crystal & space group & system & theory & result & expt. \\
\hline
Li$_{4}$Ba$_{3}$Sb$_{4}$ & Immm, orthorhombic & - & r²SCAN+rVV10 & intensity reflection coefficient at 450 nm 41 %; intensity reflection coefficient at 550 nm 36 %; intensity reflection coefficient at 633 nm 32 %; intensity reflection coefficient at 650 nm 31 % & - \\
SeS & P1 & holes & r²SCAN+SOC & thermopower at 300 K for a doping level of 1e+18 cm⁻³ 571 μV/K; thermopower at 300 K for a doping level of 1e+19 cm⁻³ 374 μV/K; thermopower at 300 K for a doping level of 1e+20 cm⁻³ 187 μV/K; thermopower at 300 K for a doping level of 1e+21 cm⁻³ 62 μV/K & - \\
Ca$_{3}$Ru$_{2}$Zn$_{9}$ & Immm, orthorhombic & - & DFT-r2SCAN & density of states at the Fermi level 0.41 per eV per atom & - \\
C$_{4}$H$_{3}$CuI$_{2}$N$_{2}$ & P2$_{1}$/c, monoclinic & - & r²SCAN+rVV10 & principal EFG component V$_{zz}$ at the Cu site -7.26 ×10²¹ V/m²; asymmetry parameter of the electric field gradient at Cu 0.61; magnitude of the Cu quadrupole coupling constant 38.6 MHz; highest Cu NQR frequency 20.5 MHz & - \\
Fe$_{2}$CoGa & F-43m, cubic & - & OFR2 & spin magnetic moment of Fe 2.57 μB; spin magnetic moment of Co 1.18 μB & - \\
Sr$_{3}$LaNb$_{3}$O$_{12}$ & R3, rhombohedral & - & DFT-r2SCAN & number of electrons in occupied 2p states per O atom 5.0; O 2p-band center vs. VBM (occupied states) -1.74 eV & - \\
dolomite (calcium magnesium dicarbonate) & - & - & PBE+D3 & ε(0) 7.9 & static permittivity = 6.8 (dolomite, mean value for natural mineral) \\
LiMgAs & F-43m & - & DFT-r2SCAN & mass density 3.02 g/cm³; formation energy with respect to competing phases -88 meV atom⁻¹; cohesion energy 2.95 eV per atom & - \\